Compound & Symmetry & Theory & ω$_{p}$ [eV] & Root-mean-square Fermi velocity [×10⁵ m/s] & ρ$_{0λ}$ product [×10⁻¹⁶ Ω m²] & Smallest principal plasma frequency [eV] & max. plasma freq. [eV] & Figure of merit ρλ along the optimal transport axis [×10⁻¹⁶ Ω m²] \\
\hline
LaYTe2 & R3m & r2SCAN+rVV10 & 2.02 & 3.68 & 47.1 & 1.64 & 2.18 & 42.4 \\
Cu$_{3}$Ag & Cmmm, No. 65 & DFT (r2SCAN) & 8.56 & 11.4 & 7.85 & 8.41 & 8.71 & 7.65 \\
YNi$_{2}$Sn$_{2}$ & I4/mmm, No. 139 & DFT (r2SCAN) & 4.85 & 5.29 & 12.2 & 4.56 & 5.39 & 10.6 \\
Ti$_{4}$IrAg & P4/mmm, No. 123 & DFT (r2SCAN) & 3.31 & 3.62 & 17.1 & 2.55 & 3.63 & 14.4 \\